{"compound": "B2 RuHf", "space_group": "Pm3̄m, cubic", "method": "DFT (LDA)", "bulk modulus [GPa]": 227}